{"formula": "LiAuSb", "sg": "F4̄3m, #216", "case": "under uniaxial strain of +3% in the [110] direction", "xc": "DFT (LDA)", "cell volume per atom [Å³/atom]": 21}